{"formula": "Ge4 Ir7 Ni1", "sg": "No. 12", "xc": "DFT-PBEsol", "unit cell volume [Å³]": 334.6, "number of atoms in the cell": 24}
{"formula": "rocksalt SrSe", "sg": "No. 225", "xc": "DFT-r2SCAN", "cell volume V [Å³]": 247.4, "number of formula units Z": 4}
{"formula": "rocksalt HfC", "sg": "No. 225", "xc": "DFT-r2SCAN", "conventional cell volume (8 atoms) [Å³]": 99.92}
{"formula": "ordered Sr0.5Ca0.5TiO3", "sg": "No. 40", "xc": "DFT-r2SCAN", "volume of the conventional unit cell (40 atoms) [Å³]": 464.8}
{"formula": "Sb3 Sc1 Se4 Te2", "sg": "No. 6", "xc": "r²SCAN+D3(BJ)", "volume of the conventional unit cell (Z = 1) [Å³]": 281.7}
{"formula": "BaSr2S3", "sg": "P-3m1", "xc": "PET-OMAD-S (machine-learned potential)", "conventional cell volume [Å³]": 169.8, "number of formula units Z": 1}
{"formula": "C1 S2 Ti2", "sg": "No. 139", "xc": "DFT (LDA)", "volume of the conventional unit cell (10 atoms) [Å³]": 161.5}
{"formula": "ThSi2-type BaGe2", "sg": "I41/amd", "xc": "LAK", "volume of the conventional unit cell (12 atoms) [Å³]": 354.6}
{"formula": "YAuOS", "sg": "Cmme", "xc": "DFT-r2SCAN", "unit-cell volume (16 atoms) [Å³]": 282.4, "volume per atom [Å³]": 17.65}
{"formula": "YPtZn2", "sg": "Cmcm", "xc": "DFT-r2SCAN", "volume of the unit cell (16 atoms) [Å³]": 291.2}
{"formula": "Mo", "xc": "DFT-PBE", "volume of the unit cell [Å³]": 31.51, "number of atoms in the cell": 2}
{"formula": "famatinite Cu3SbS4", "xc": "r²SCAN+rVV10", "unit-cell volume [Å³]": 305.9, "number of formula units Z": 2}
{"formula": "Pb1 Pt3 Sb1 Zn1", "sg": "No. 38", "xc": "HSE12+SOC", "volume of the conventional unit cell [Å³]": 468.2, "number of formula units Z": 4, "volume per atom [Å³]": 19.51}
{"formula": "Ti2SnSiO8", "sg": "I-4m2", "xc": "PBE+U+D3(BJ)-ATM", "unit cell volume (24 atoms) [Å³]": 263.5, "volume per atom [Å³]": 10.98}
{"formula": "C14H14CuN4O6", "sg": "No. 2", "xc": "r²SCAN+rVV10", "unit cell volume (Z = 1) [Å³]": 379.1}
{"formula": "B16 Bi8 Fe7 La1 O48", "sg": "No. 2", "xc": "r²SCAN+U", "unit cell volume [Å³]": 888.8, "number of atoms in the cell": 80}